{"formula": "ordered CuGaS1.5Te0.5", "sg": "C2", "xc": "r2SCAN meta-GGA", "cell volume [Å³]": 329.2, "number of atoms in the cell": 16, "volume per atom [Å³]": 20.57}
{"formula": "Sc7Al", "sg": "P-6m2", "xc": "r2SCAN meta-GGA", "cell volume [Å³]": 188.2, "number of atoms in the cell": 8}
{"formula": "CaY2GaO", "sg": "P4/mmm", "xc": "r2SCAN-L", "cell volume (Z = 1) [Å³]": 103.4, "volume per atom [Å³]": 20.68}
{"formula": "Cs2CdPH", "sg": "P2_1/m", "xc": "GGA-PBEsol", "cell volume (Z = 2) [Å³]": 316.5}
{"formula": "MgCd3Zn2O6", "sg": "P3m1", "xc": "GGA-PBE", "cell volume (Z = 2) [Å³]": 350.6, "volume per atom [Å³]": 14.61}
{"formula": "NiZnGe", "sg": "P4/nmm", "xc": "MACE-MPA-0 (machine-learned potential)", "cell volume [Å³]": 87.70, "number of atoms in the cell": 6}
{"formula": "LiCrAsI", "sg": "P3m1", "xc": "MACE-MPA-0 (machine-learned potential)", "cell volume (Z = 1) [Å³]": 89.70, "volume per atom [Å³]": 22.43}
{"formula": "Sr16Cr7TiSb8O48", "sg": "I4/m", "xc": "r2SCAN+U", "cell volume (160 atoms) [Å³]": 1974}